Computed values

Q: What does r²SCAN+rVV10 give for Cs$_2$PtAs$_2$S$_6$ [P-3, no. 147]?
A: The calculated E$_g$^dir is 1.40 eV and the calculated energy gap including spin-orbit interaction is 0.95 eV.